Within PET-OMat-S (machine-learned potential), TlAl3P4 [P3m1] is found to have a unit cell volume (Z = 1) of 180.0 Å³.
Ti$_2$Ni$_3$As$_4$ [P6$_3$mc] was studied in r²SCAN+rVV10, where its unit cell volume (Z = 2) equals 273.6 Å³.
InAlO3 [P63/mmc] was studied in hybrid DFT (HSE06), where its unit cell volume equals 108.2 Å³, its number of atoms in the cell equals 10 and its volume per atom equals 10.82 Å³.
Within DFT (r2SCAN), TaReB [Ima2] is found to have a unit cell volume of 149.8 Å³ and a number of formula units Z of 4.
Within PBEsol+D3, In$_2$GaAlSe$_6$ [P$\bar{6}$m2] is found to have a unit cell volume of 244.1 Å³ and a number of formula units Z of 1.
GeSnTe$_4$ [Cmc2$_1$] was studied in r²SCAN+rVV10, where its unit cell volume equals 757.7 Å³ and its number of formula units Z equals 4.
Within DFT (r2SCAN), CaAg$_4$Sb$_2$ [R$\bar{3}$m] is found to have a unit cell volume (hexagonal axes, 21 atoms) of 469.6 Å³.
Zr$_3$Co$_2$Au [P4/mmm] was studied in DFT (LDA), where its unit cell volume equals 97.29 Å³ and its number of atoms in the cell equals 6.
Within hybrid DFT (HSE06), strontium manganite [R$\bar{3}$m] is found to have a unit cell volume (hexagonal axes, Z = 9) of 530.5 Å³ and a volume per atom of 11.79 Å³.
copper hydroxide fluoride [P2$_1$/c] was studied in DFT (r2SCAN), where its unit cell volume equals 144.3 Å³ and its number of formula units Z equals 4.
PbAl$_2$ZrO$_6$ [R32] was studied in DFT (PBE), where its unit cell volume (hexagonal axes, 30 atoms) equals 323.2 Å³.
Ca$_4$O$_3$ [Pmmn] was studied in DFT (r2SCAN), where its unit cell volume equals 724.5 Å³, its number of formula units Z equals 6 and its volume per atom equals 17.25 Å³.
Bi2ZnB2O7 [Pba2] was studied in HSEsol, where its unit cell volume (48 atoms) equals 570.2 Å³.
Within r²SCAN+U, CoSeO4·5H2O [P-1] is found to have a unit cell volume (Z = 2) of 378.8 Å³.
Within DFT (r2SCAN), cesium nickel hexacyanoferrate(II) [Fm$\bar{3}$m] is found to have a unit cell volume of 1065 Å³ and a number of atoms in the cell of 64.
SnGeSi4P8 [Pm] was studied in DFT (PBE), where its unit cell volume (14 atoms) equals 312.9 Å³.